Within r²SCAN, orthorhombic Sr$_{5}$Au$_{6}$ [Cmmm] is found to have a ρλ along the worst axis of 38.6 ×10⁻¹⁶ Ω m². orthorhombic YRu$_{2}$BC [Cmcm] was studied in r²SCAN, where its ρλ along the worst axis equals 20.5 ×10⁻¹⁶ Ω m². Ca2Ni2O5 [Pbam] was studied in r²SCAN+U, where its ρλ along the worst axis equals 92.4 ×10⁻¹⁶ Ω m² and its current spin polarization equals 100 %. Ca2Pd5Zn2Ga [P4/mbm] was studied in r²SCAN, where its ρλ along the worst axis equals 23.4 ×10⁻¹⁶ Ω m². monoclinic MnAl$_{2}$ [C2/c] was studied in r²SCAN, where its ρλ along the worst axis equals 34.0 ×10⁻¹⁶ Ω m². Within r²SCAN, Ca8PdAu2 [C2/m] is found to have a ρλ along the worst axis of 38.2 ×10⁻¹⁶ Ω m². rhombohedral In$_{2}$ZrNb$_{2}$S$_{6}$ [R32] was studied in r²SCAN+rVV10, where its ρλ along the worst axis equals 333 ×10⁻¹⁶ Ω m² and its current spin polarization equals 7 %. Within r²SCAN, rhombohedral Al7Au3Pr [#167] is found to have a ρλ along the worst axis of 67.7 ×10⁻¹⁶ Ω m².